First-principles data

## CuInW2O8 (C2/c)
PET-MAD-S 1.6 (machine-learned potential) results
cell volume V: 558.8 Å³
number of atoms in the cell: 48

## KP3 (I4/mcm)
GGA-PBEsol results
cell volume V: 465.1 Å³
number of atoms in the cell: 16
volume per atom: 29.07 Å³

## Tl5F3Br2 (C2/m)
GGA-PBEsol results
cell volume V: 558.3 Å³
number of formula units Z: 2

## Zn2MoWS8 (P2)
r2SCAN+rVV10 results
cell volume V (12 atoms): 245.5 Å³

## Zn2PbO4 (Fd-3m)
OFR2 results
cell volume V: 683.0 Å³
number of atoms in the cell: 56

## BaP3 (C2/m)
r2SCAN+rVV10 results
cell volume V (16 atoms): 387.4 Å³

## Ca8Mg2Rh (C2/m)
PET-MAD-S 1.6 (machine-learned potential) results
cell volume V (Z = 2): 741.4 Å³
volume per atom: 33.70 Å³

## Ruddlesden–Popper Sr4V3O10
r²SCAN results
cell volume V (34 atoms): 410.0 Å³

## CsTiGeI6 (C2)
r2SCAN+U+rVV10 results
cell volume V (18 atoms): 824.8 Å³

## HoIr3O6 (C2/m)
r²SCAN results
cell volume V: 250.4 Å³
number of formula units Z: 2

## Sc2FeAlSi (Pmc2_1)
r²SCAN results
cell volume V (10 atoms): 171.7 Å³

## Cu12Hg5BeIn12S30 (P1)
r2SCANh results
cell volume V (60 atoms): 1299 Å³

## SnSi3S4Te4 (P1)
r2SCAN+rVV10 results
cell volume V: 363.7 Å³
number of formula units Z: 1

## thallium arsenic selenide (Tl3AsSe3) (R3m)
r2SCAN+rVV10 results
cell volume V (hexagonal axes, Z = 3): 604.0 Å³

## YZnPO (P4/nmm)
HSE06 results
cell volume V (Z = 2): 131.2 Å³

## CsMgMnSb2 (P42/mmc)
r²SCAN results
cell volume V: 334.5 Å³
number of atoms in the cell: 10